DFT results

Q: What does r2SCAN+U give for Fe2BaF7 (#2)?
A: The mean Bader basin volume (Ba) is 23.6 Å³, the mean Bader basin volume (Fe) is 8.4 Å³ and the mean Bader basin volume (F) is 13.5 Å³.

Task: estimate the r2SCAN+rVV10 result for CdAs2 (I4122).
Answer: mean Bader basin volume (Cd) 22.6 Å³ and mean Bader basin volume (As) 26.0 Å³

Q: What does r²SCAN give for Rh2TiHf (#225)?
A: The mean Bader basin volume (Hf) is 12.8 Å³, the mean Bader basin volume (Ti) is 10.0 Å³ and the mean Bader basin volume (Rh) is 20.6 Å³.

Task: estimate the r²SCAN result for Al3SrGe (#107).
Answer: mean Bader basin volume (Sr) 19.5 Å³, mean Bader basin volume (Al) 18.3 Å³ and mean Bader basin volume (Ge) 34.0 Å³

Task: estimate the r2SCAN+rVV10 result for Bi2La4Te (#122).
Answer: mean Bader basin volume (La) 26.5 Å³, mean Bader basin volume (Bi) 43.0 Å³ and mean Bader basin volume (Te) 40.1 Å³

Task: estimate the r2SCAN+rVV10 result for RuZnTlCl6 (#149).
Answer: mean Bader basin volume (Tl) 32.7 Å³, mean Bader basin volume (Zn) 10.3 Å³, mean Bader basin volume (Ru) 13.4 Å³ and mean Bader basin volume (Cl) 28.5 Å³

Q: What does r²SCAN give for Zn2Zr2Sc (#63)?
A: The mean Bader basin volume (Sc) is 12.8 Å³, the mean Bader basin volume (Zr) is 20.4 Å³ and the mean Bader basin volume (Zn) is 21.9 Å³.

Task: estimate the r²SCAN result for Ca2ZnSnO5 (Cmc21).
Answer: mean Bader basin volume (Ca) 11.8 Å³, mean Bader basin volume (Zn) 10.3 Å³, mean Bader basin volume (Sn) 10.3 Å³ and mean Bader basin volume (O) 13.9 Å³

Q: What does r2SCAN+rVV10 give for In3MgK3Br8 (#166)?
A: The mean Bader basin volume (K) is 21.8 Å³, the mean Bader basin volume (Mg) is 6.2 Å³, the mean Bader basin volume (In) is 32.4 Å³ and the mean Bader basin volume (Br) is 41.2 Å³.

Task: estimate the r²SCAN result for BaCuScSe3 (Cmcm).
Answer: mean Bader basin volume (Ba) 26.3 Å³, mean Bader basin volume (Cu) 13.8 Å³, mean Bader basin volume (Sc) 10.9 Å³ and mean Bader basin volume (Se) 31.3 Å³

Task: estimate the r2SCAN+rVV10 result for Sn2Cd3Rb2S8 (#2).
Answer: mean Bader basin volume (Rb) 29.8 Å³, mean Bader basin volume (Cd) 19.6 Å³, mean Bader basin volume (Sn) 18.0 Å³ and mean Bader basin volume (S) 32.6 Å³

Q: What does r²SCAN give for Ga4In2Ca (#63)?
A: The mean Bader basin volume (Ca) is 15.3 Å³, the mean Bader basin volume (In) is 25.8 Å³ and the mean Bader basin volume (Ga) is 22.4 Å³.

Q: What does r²SCAN give for AlIrRuSc (#216)?
A: The mean Bader basin volume (Sc) is 8.9 Å³, the mean Bader basin volume (Ru) is 20.2 Å³, the mean Bader basin volume (Ir) is 24.3 Å³ and the mean Bader basin volume (Al) is 5.9 Å³.

Q: What does r²SCAN give for Sc6SiTe3Se2 (#12)?
A: The mean Bader basin volume (Sc) is 12.0 Å³, the mean Bader basin volume (Si) is 31.3 Å³, the mean Bader basin volume (Te) is 37.1 Å³ and the mean Bader basin volume (Se) is 30.3 Å³.

Task: estimate the r2SCAN+rVV10 result for Ba3Al2As4 (Pnma).
Answer: mean Bader basin volume (Ba) 28.4 Å³, mean Bader basin volume (Al) 7.7 Å³ and mean Bader basin volume (As) 40.0 Å³

Task: estimate the r2SCAN+rVV10 result for La5BiSb4 (R-3m).
Answer: mean Bader basin volume (La) 24.6 Å³, mean Bader basin volume (Bi) 46.8 Å³ and mean Bader basin volume (Sb) 45.4 Å³

Task: estimate the r²SCAN result for CuIr3Ca2Ge4 (#115).
Answer: mean Bader basin volume (Ca) 13.2 Å³, mean Bader basin volume (Ir) 24.4 Å³, mean Bader basin volume (Cu) 14.5 Å³ and mean Bader basin volume (Ge) 16.3 Å³

Q: What does r²SCAN give for Y6Au2Zn (Immm)?
A: The mean Bader basin volume (Y) is 22.4 Å³, the mean Bader basin volume (Au) is 34.6 Å³ and the mean Bader basin volume (Zn) is 39.4 Å³.

Task: estimate the r²SCAN result for TaYbRa2O6 (#225).
Answer: mean Bader basin volume (Ra) 25.0 Å³, mean Bader basin volume (Yb) 11.9 Å³, mean Bader basin volume (Ta) 9.0 Å³ and mean Bader basin volume (O) 13.6 Å³

Q: What does r²SCAN give for Au2PtSc (#139)?
A: The mean Bader basin volume (Sc) is 9.8 Å³, the mean Bader basin volume (Pt) is 20.3 Å³ and the mean Bader basin volume (Au) is 19.1 Å³.

Task: estimate the r²SCAN result for Al2AgZr2 (#127).
Answer: mean Bader basin volume (Zr) 17.1 Å³, mean Bader basin volume (Ag) 27.5 Å³ and mean Bader basin volume (Al) 16.8 Å³

Task: estimate the r²SCAN result for OsLi3Cl8 (#21).
Answer: mean Bader basin volume (Li) 3.7 Å³, mean Bader basin volume (Os) 13.0 Å³ and mean Bader basin volume (Cl) 31.1 Å³

Task: estimate the r²SCAN result for Sc6As3P2Te (#12).
Answer: mean Bader basin volume (Sc) 11.1 Å³, mean Bader basin volume (As) 30.1 Å³, mean Bader basin volume (P) 29.0 Å³ and mean Bader basin volume (Te) 33.7 Å³

Q: What does r²SCAN give for In5FeHf (#123)?
A: The mean Bader basin volume (Hf) is 17.9 Å³, the mean Bader basin volume (Fe) is 14.8 Å³ and the mean Bader basin volume (In) is 23.4 Å³.

Q: What does r²SCAN give for In3Pd4Hf (#139)?
A: The mean Bader basin volume (Hf) is 13.4 Å³, the mean Bader basin volume (Pd) is 19.1 Å³ and the mean Bader basin volume (In) is 16.8 Å³.

Task: estimate the r2SCAN+rVV10 result for CdPbCaBr6 (#163).
Answer: mean Bader basin volume (Ca) 13.7 Å³, mean Bader basin volume (Pb) 25.6 Å³, mean Bader basin volume (Cd) 16.9 Å³ and mean Bader basin volume (Br) 38.7 Å³

Task: estimate the r2SCAN+U result for Co4YBaO7 (#36).
Answer: mean Bader basin volume (Ba) 24.9 Å³, mean Bader basin volume (Y) 12.4 Å³, mean Bader basin volume (Co) 10.6 Å³ and mean Bader basin volume (O) 14.1 Å³

Q: What does r²SCAN give for Ag2Zr3Mg2 (#65)?
A: The mean Bader basin volume (Mg) is 13.5 Å³, the mean Bader basin volume (Zr) is 20.8 Å³ and the mean Bader basin volume (Ag) is 30.3 Å³.

Q: What does r²SCAN give for WAlAcO6 (#163)?
A: The mean Bader basin volume (Al) is 3.2 Å³, the mean Bader basin volume (Ac) is 22.3 Å³, the mean Bader basin volume (W) is 8.6 Å³ and the mean Bader basin volume (O) is 14.4 Å³.

Q: What does r²SCAN give for IrTiBa4O8 (#65)?
A: The mean Bader basin volume (Ba) is 22.9 Å³, the mean Bader basin volume (Ti) is 7.0 Å³, the mean Bader basin volume (Ir) is 11.8 Å³ and the mean Bader basin volume (O) is 13.1 Å³.

Q: What does r2SCAN+U give for V3O4F2 (#4)?
A: The mean Bader basin volume (V) is 7.7 Å³, the mean Bader basin volume (O) is 12.3 Å³ and the mean Bader basin volume (F) is 11.6 Å³.

Q: What does r2SCAN+U give for Ru-1212 (RuCu2EuSr2O8) (#123)?
A: The mean Bader basin volume (Sr) is 16.3 Å³, the mean Bader basin volume (Eu) is 14.1 Å³, the mean Bader basin volume (Cu) is 9.4 Å³, the mean Bader basin volume (Ru) is 9.4 Å³ and the mean Bader basin volume (O) is 12.1 Å³.